DFT results

We ran r2SCAN meta-GGA on Ca3GaO (Pm-3m) and found that its unit cell volume is 108.8 Å³ and its number of atoms in the cell is 5.
We ran DFT-LDA on AgGaSSe (I212121) and found that its unit cell volume (Z = 4) is 351.6 Å³.